Simulation summary

Task: estimate the HSE06 result for rhombohedral PtSe2 (0001) in R-3m, No. 166 (Se-terminated, with Pt beneath, from the bulk band edges).
Answer: conduction band minimum below the vacuum level 4.61 eV

Q: What does r²SCAN+rVV10 shifted to the HSE06 gap give for 2MC-Sb5O7I?
A: The n_∞ is 2.23, the electronic part of the relative permittivity (ε_el) is 4.98, the real refractive index (589 nm) is 2.34, the long-wavelength Δn is 0.044, the birefringence value (Δn) at λ = 589 nm is 0.058 and the Abbe value is 16.
As measured, Sb5O7I (P21/c) has a refractive index of 2.25 (2MC (alpha), n1, first main vibration direction in the a-c plane). As measured, Sb5O7I (2MA (beta), Pc) has a size of the birefringence of 0.035 (at 632.8 nm, 298 K, in the a-c plane).